First-principles data

crystal	symmetry	theory	result
BaYNi10	Pmmm, orthorhombic	r²SCAN	average Bader volume of Ba 21.3 Å³; average Bader volume of Y 14.1 Å³; average Bader volume of Ni 13.3 Å³
YRh2B	P6_222, hexagonal	r²SCAN	average Bader volume of Y 14.2 Å³; average Bader volume of Rh 19.4 Å³; average Bader volume of B 8.6 Å³
CoRuP4	P2/m	r²SCAN	average Bader volume of Co 9.9 Å³; average Bader volume of Ru 13.9 Å³; average Bader volume of P 14.7 Å³
La2Pd6Ge	R-3m, rhombohedral	r²SCAN	average Bader volume of La 20.2 Å³; average Bader volume of Pd 19.3 Å³; average Bader volume of Ge 15.4 Å³
K2CoBr5	I4mm, tetragonal	r2SCAN+U+rVV10	average Bader volume of K 22.5 Å³; average Bader volume of Co 12.2 Å³; average Bader volume of Br 37.0 Å³
MoNi3Zn2	P4/mmm, tetragonal	r²SCAN	average Bader volume of Mo 13.7 Å³; average Bader volume of Ni 12.0 Å³; average Bader volume of Zn 11.2 Å³
SrCaMg4Pt2	Amm2, orthorhombic	r²SCAN	average Bader volume of Sr 21.1 Å³; average Bader volume of Ca 16.4 Å³; average Bader volume of Mg 13.4 Å³; average Bader volume of Pt 49.6 Å³
YAl8	Pnma, orthorhombic	r²SCAN	average Bader volume of Y 16.4 Å³; average Bader volume of Al 18.3 Å³